Calculated properties

1. Pb3SSe2 (I4/mmm, #139): GGA-PBEsol cell volume V (12 atoms) 330.3 Å³, volume per atom 27.52 Å³
2. ZrCdK2O4 (I-4, #82): r²SCAN volume of the unit cell (16 atoms) 297.4 Å³
3. L12 Al3Hf: SCAN cell volume (Z = 1) 66.49 Å³, volume per atom 16.62 Å³
4. Zn5HgCdS7 (R3m, #160): r²SCAN cell volume V (hexagonal axes, 42 atoms) 889.8 Å³
5. ZrHfS2Se2 (P2/m, #10): HSE06+D3(BJ) conventional cell volume 135.3 Å³, number of formula units Z 1
6. CoThB4 (P4/mmm, #123): r²SCAN conventional cell volume 63.18 Å³, number of formula units Z 1
7. Ag2CuAl2 (R-3m): r²SCAN unit cell volume (hexagonal axes) 230.9 Å³, number of atoms in the cell 15
8. kesterite Cu2ZnSnSe4 (I-4): GGA-PBEsol unit cell volume (Z = 2) 362.3 Å³, volume per atom 22.65 Å³
9. ordered CdS0.4Se0.6 (R3m, #160): Stillinger-Weber (force field) unit cell volume (hexagonal axes) 795.5 Å³, number of atoms in the cell 30
10. Pt6MoTa (P-6m2, #187): r²SCAN unit cell volume 123.4 Å³, number of atoms in the cell 8
11. Cd2ZnS2Te (P3m1): PET-OMAD-S+D3(BJ) (machine-learned potential) unit cell volume (Z = 1) 149.2 Å³, volume per atom 24.86 Å³
12. HgY2P2Br2 (R3m, #160): GGA-PBE volume of the unit cell (hexagonal axes) 1273 Å³, number of atoms in the cell 42
13. InAlSe2 (R3m, #160): GGA-PBEsol volume of the unit cell (hexagonal axes) 270.9 Å³, number of formula units Z 3
14. Cu3P2O8 (P-1, #2): MACE-MPA-0 (machine-learned potential) (remark: not the ground state; doubtful: it relaxed to a cell whose proportions differ from the given one's by over 8%) volume of the unit cell 162.0 Å³, number of atoms in the cell 13
15. B3Al4As6Bi (Imm2, #44): PET-OMAD-S (machine-learned potential) cell volume V (Z = 2) 549.3 Å³, volume per atom 19.62 Å³
16. Pd3Co (P4/nmm, #129): GGA-PBEsol unit cell volume 108.6 Å³, number of atoms in the cell 8